DFT results

Calculations on orthorhombic Ca3RhAg (space group No. 69) with DFT (r2SCAN) yield a field gradient Vzz (Rh) of -9.87 ×10²¹ V/m², a field gradient's asymmetry (Rh) of 0.81, a field gradient Vzz (Ag) of 3.98 ×10²¹ V/m² and a field gradient's asymmetry (Ag) of 0.02.
With r2SCAN + spin-orbit coupling, we obtain for monoclinic BaWTeO5F2 (space group No. 14) a valence spin splitting of 0.00 meV, a valence spin splitting coefficient α of 0.00 eV Å, a conduction spin splitting of 0.00 meV and a conduction spin splitting coefficient α of 0.00 eV Å.
Calculations on monoclinic VCl2F (space group No. 12) with r2SCAN+U+rVV10 yield a hole mass (at 2° from the normal to the ab plane) of 8.5 m_e, a hole mass (along b) of 11 m_e and a hole mass (at 2° from a) of 25 m_e.
With revTPSS, we obtain for MgCdSTe (space group P3m1) (+0.5% uniaxial strain along [0001]) a volume of 29 Å³ per atom.